Calculated properties

| Crystal | Space group | Theory | Result | measured |
|---|---|---|---|---|
| CrMnAl4 | P4/mmm | r2SCAN | magnetization 0.058 T; spin polarisation P(E_F) 5 % | - |
| Ti3NbFe4 | P4/mmm | r2SCAN | magnetization 0.27 T; spin polarisation P(E_F) 14 % | - |
| MgMnAu2 | Fm-3m | r2SCAN | magnetization 0.74 T; spin polarisation P(E_F) -26 % | - |
| C14 HfFe2 | P63/mmc | r2SCAN | magnetization 0.98 T; spin polarisation P(E_F) 15 % | HfFe2 (MgCu2 type, Fd-3m): saturation moment per atom 0.973 μB |
| Mn(BF4)2 (manganese(II) tetrafluoroborate) | C2/m | r2SCAN+U+rVV10 | magnetization 0.48 T | - |
| LiPa5Se8 | I-4 | r2SCAN | magnetization 0.35 T; spin polarisation P(E_F) 78 % | - |
| ZnCr2VO6 | P1 | r2SCAN+U | magnetization 0.82 T | - |
| K2GdIrO6 | Fm-3m | r2SCAN | magnetization 0.41 T; spin polarisation P(E_F) -83 % | - |
| BiRhSbO6 | P-31c | r2SCAN | magnetization 0.094 T; spin polarisation P(E_F) -78 % | - |
| SrCrNiAs2 | I-4m2 | r2SCAN | magnetization 0.24 T; spin polarisation P(E_F) 98 % | - |
| MnNiRuZn | P4mm | r2SCAN | magnetization 0.80 T; spin polarisation P(E_F) 58 % | - |
| RbVTe2 | C2/c | r2SCAN+rVV10 | magnetization 0.16 T; spin polarisation P(E_F) 100 % | - |
| Sr2Cu3O4I2 | I4/mmm | r2SCAN | magnetization 0.053 T | - |
| NiAuF6 | C2/c | r2SCAN+U | magnetization 0.12 T | - |
| Zr3Ni8Al | R3m | r2SCAN | magnetization 0.038 T; spin polarisation P(E_F) 3 % | - |
| Fr3Mn2Cl8 | C2/m | r2SCAN+U+rVV10 | magnetization 0.24 T; spin polarisation P(E_F) 100 % | - |
| RbFe3(SeO4)2(OH)6 | R-3m | r2SCAN+U | magnetization 0.20 T | - |
| CaPd2O4 | I4_1/a | r2SCAN | magnetization 0.19 T; spin polarisation P(E_F) -50 % | - |
| V2Pd8Pt | C2/m | r2SCAN | magnetization 0.23 T; spin polarisation P(E_F) 35 % | - |
| Hf2Fe2Al | Cmmm | r2SCAN | magnetization 0.46 T; spin polarisation P(E_F) -21 % | - |
| CaMnTi(PO4)3 | Cc | r2SCAN+U | magnetization 0.20 T | - |
| CrPt6Sb | P4/mmm | r2SCAN | magnetization 0.36 T; spin polarisation P(E_F) 51 % | - |
| EuHPO4 | P21/c | r2SCAN | magnetization 0.97 T | - |
| Mn5Fe5Si6 | Amm2 | r2SCAN | magnetization 1.44 T; spin polarisation P(E_F) -40 % | - |